Calculated properties

| Formula | Space group | System | Functional | Result |
|---|---|---|---|---|
| tetragonal Y2TaRh4Ge3 | P-4m2 | - | r2SCAN | states at the Fermi level per eV per atom of its element (Y 4d) 0.58; states at the Fermi level per eV per atom of its element (Ta 5d) 1.05; states at the Fermi level per eV per atom of its element (Rh 4d) 0.34; states at the Fermi level per eV per atom of its element (Ge 4s) 0.043; states at the Fermi level per eV per atom of its element (Ge 4p) 0.31 |
| tetragonal B5N4P(100) surface | I-4 | slab thickness = 9.0 Å | r2SCAN | surface electron affinity 3.58 eV |